First-principles data

formula	space group	system	method	remark	result
BCsO11S3	P21/c	-	r2SCAN shifted to the HSE06 gap	-	direct absorption onset at α = 1 μm⁻¹ 8.53 eV; calculated absorption edge offset above E_g 0.59 eV; direct absorption onset at α = 10 μm⁻¹ 9.15 eV; 589 nm absorption coefficient due to k-conserving transitions 0.00 per μm; limiting efficiency of a 0.5-micrometre-thick solar cell based on the direct absorption spectrum 0.0 %
Ag2CdO4	I41/a	-	r2SCAN shifted to the HSE06 gap	-	calculated absorption edge offset above E_g 0.03 eV; direct absorption onset at α = 10 μm⁻¹ 2.98 eV; 589 nm absorption coefficient due to k-conserving transitions 0.00 per μm; limiting efficiency of a 0.5-micrometre-thick solar cell based on the direct absorption spectrum 18.4 %
GaNbO4	C2/m	+4.5% biaxial strain parallel to (001)	r2SCAN	doubtful	CBM effective mass 1.49 m0
InMgSr3	Cmcm	-	r2SCAN	-	450 nm reflectance 56 %; 550 nm reflectance 52 %; 633 nm reflectance 59 %; 650 nm reflectance 62 %
Ba2Ag4AuGa3	P-4m2	-	r2SCAN	-	V_zz(Ba) 2.03 ×10²¹ V/m²; EFG asymmetry parameter η at the Ba site 0.28; unsigned quadrupole coupling constant (QCC) of Ba 11.6 MHz; highest-frequency Ba NQR line 5.87 MHz
BaY2O4	Pmmn	(100) surface	r2SCAN+rVV10	-	surface semilocal ionization energy 2.69 eV; surface semi-local DFT electron affinity (EA) -1.26 eV
Li2In2S3Se	C2	-	r2SCAN+SOC	-	hole eff. mass (directional harmonic avg.) 0.607 m0
MgP4	P21/c	-	GLLB-SC	-	calculated energy gap 1.2 eV